First-principles data

## Al2Fe3Ge (R-3m)
AM05+SOC results
remark: not the ground state
net magnetic moment: 4.46 μB per formula unit